Simulation summary

[r²SCAN with HSE06's shift] amorphous Zr70La30 oxide (remark: a learned potential made the glass): calculated E_Tauc = 5.20 eV, index of refraction at 633 nm = 2.147
[r²SCAN with HSE06's shift] amorphous La0.47Sr0.3Al0.12Si0.11O1.405 (remark: a learned potential made the glass): calculated E_Tauc = 5.228 eV, index of refraction at 633 nm = 1.904
[r²SCAN with HSE06's shift] amorphous Si0.52Sr0.4Mg0.08O1.52 (remark: a learned potential made the glass): calculated E_Tauc = 6.072 eV, index of refraction at 633 nm = 1.619
[r²SCAN with HSE06's shift] amorphous Ta0.62Si0.38O2.31 (remark: a learned potential made the glass): calculated E_Tauc = 4.897 eV, index of refraction at 633 nm = 1.867
[r²SCAN with HSE06's shift] amorphous Al60Si21B19 oxynitride with 12% N (remark: a learned potential made the glass): calculated E_Tauc = 5.794 eV, index of refraction at 633 nm = 1.650
[r²SCAN with HSE06's shift] amorphous Al0.56B0.22Y0.22O1.5 (remark: a learned potential made the glass): calculated E_Tauc = 6.098 eV, index of refraction at 633 nm = 1.727
[r²SCAN with HSE06's shift] amorphous Nb0.55Si0.38Bi0.07O2.24 (remark: a learned potential made the glass): calculated E_Tauc = 4.425 eV, index of refraction at 633 nm = 1.912
[r²SCAN with HSE06's shift] amorphous Si0.78Ca0.22O1.78 (remark: a learned potential made the glass): calculated E_Tauc = 6.897 eV, index of refraction at 633 nm = 1.542
[r²SCAN with HSE06's shift] amorphous In55Ga37W8 oxide (remark: a learned potential made the glass): calculated E_Tauc = 3.048 eV, index of refraction at 633 nm = 2.048
[r²SCAN with HSE06's shift] amorphous Ge21Se40Te39 (remark: a learned potential made the glass; this method failed a lab check: Tauc gap, between like materials): calculated E_Tauc = 0.981 eV
[r²SCAN with HSE06's shift] amorphous Ti0.38Nb0.36Ge0.26O2.18 (remark: a learned potential made the glass): calculated E_Tauc = 4.269 eV, index of refraction at 633 nm = 2.108
[r²SCAN with HSE06's shift] amorphous Al0.94Hf0.06O1.53 (remark: a learned potential made the glass): calculated E_Tauc = 5.867 eV, index of refraction at 633 nm = 1.709
[r²SCAN with HSE06's shift] amorphous Si0.91Ge0.09O2 (remark: a learned potential made the glass): calculated E_Tauc = 6.290 eV, index of refraction at 633 nm = 1.471
[r²SCAN with HSE06's shift] amorphous Zr94Nb6 oxide (remark: a learned potential made the glass): calculated E_Tauc = 4.700 eV, index of refraction at 633 nm = 2.204
[r²SCAN with HSE06's shift] amorphous As31Te69 (remark: a learned potential made the glass; this method failed a lab check: Tauc gap, between like materials): calculated E_Tauc = 0.695 eV
[r²SCAN with HSE06's shift] amorphous P5Se95 (remark: a learned potential made the glass; this method failed a lab check: Tauc gap, between like materials): calculated E_Tauc = 1.541 eV